| Crystal | Space group | System | Theory | Result |
|---|---|---|---|---|
| Sr2CdTcO6 | No. 2 | - | r2SCAN meta-GGA | formation enthalpy -2.2 eV per atom |
| K3HgNp2O9 | P-3m1 | - | r2SCAN meta-GGA | density of states at the Fermi level with spin-orbit coupling 0.74 per eV per atom |
| Pd2InTi | No. 123 | - | MACE-MPA-0 (machine-learned potential) | formation enthalpy -0.6 eV per atom |
| CuIr7 | No. 225 | (001)-plane biaxial strain: -3% | r2SCAN meta-GGA | strain energy 42.58 meV atom⁻¹; average in-plane stress (tensile positive) -17.35 GPa |
| C(110) [Fd-3m] deposited on ScAlN2(110) [Pmc21] [wurtzite (10-10)], fit 2 | - | - | r2SCAN+rVV10 with HSE06 band edges | valence band step from the substrate to the film 1.23 eV; conduction band step from the substrate to the film 2.32 eV |
| Zr2Sn2S4Se3Te | No. 156 | periodic 2/2 multilayer | rev-vdW-DF2 | average volume per atom 25 Å³ per atom |
| Ba3Pd7Cu2 | No. 166 | - | r2SCAN meta-GGA | bulk elastic modulus 90 GPa |
| SrIn2NpBr8 | P2/m | - | r2SCAN+U | shortest Np–Br distance 2.71 angstrom; shortest Sr–Br distance 3.04 angstrom; shortest In–Br distance 3.05 angstrom |